Simulation summary

compound; symmetry; case; functional; remark; result
SiSCl; P-1; -; r²SCAN+rVV10; -; distance to the next valence band 1.10 eV
Sr3AlAs3; Cmce; -; r²SCAN and r²SCAN+rVV10; -; "electronic permittivity 7.72; ionic permittivity 7.83; refractive index 2.78; birefringence 0.112; reflectance below the gap 0.222; electronic polarisability 32.9 Å³ per formula unit"
RbBaZnF6; Imma; -; DFT-HSE06; -; calculated band gap 1.6 eV
Ta5Se2; I4/mmm; -; DFT-r2SCAN; -; "resistivity rise at 300 K 0.35 % per K; resistivity at 77 K 11 μΩ cm; resistivity of 8nm wire along best of three axes at 300 K 52 μΩ cm; current weighted mean free path at 300 K 3.1 nm; Drude lifetime at 300 K 6.4 fs; electronic thermal conductivity by Wiedemann Franz at 300 K 12 W/(m K)"
Bi2STeCl2; P3m1; +2% axial strain along [0001] at fixed cross-section; DFT (LDA); -; lowest optical phonon at the zone centre (negative if imaginary) 21.97 cm⁻¹
TiNb6In2; C2/m; -; DFT-r2SCAN; -; "mean Bader charge (Ti) 1.01 e; mean Bader charge (Nb) 0.04 e; mean Bader charge (In) -0.63 e"
CoCuF4; P-42_1m; periodic 2/2 multilayer; vdW-DF-cx; -; calculated band gap 0.0 eV
TiW2; Fmmm; -; DFT-r2SCAN; -; "electrons per atom (filled shells, Ti 3d) 2.9; band centre from the Fermi level (filled shells, Ti 3d) -1.31 eV; electrons per atom (filled shells, W 5d) 5.0; band centre from the Fermi level (filled shells, W 5d) -2.46 eV"
Rb2Se3; Cmc2_1; -; DFT-r2SCAN; -; "powder d 167 pm/V; largest d with pump and harmonic polarised alike 277 pm/V; Miller ratio 2.463 pm/V"
Li3TbBi2; P-3m1; -; DFT-r2SCAN; -; "absorption of a small sphere in water (400 to 700 nm) 11 μm²/μm³; absorption of a small sphere in water (700 to 1350 nm) 1.8 μm²/μm³"
TiRh; P4/mmm; (101) surface, ending in TiRh over TiRh; DFT-r2SCAN; -; "outer atoms move out from slab middle (Rh) -0.20 Å; outer atoms move out from slab middle (Ti) 0.05 Å"
Ag3AuC4N4S4; Pm; -; DFT-PBEsol; doubtful: the cell and its end members may not have kept one structure; energy of mixing from AgCNS and AuCNS in the Pnnm structure 5.912 meV/atom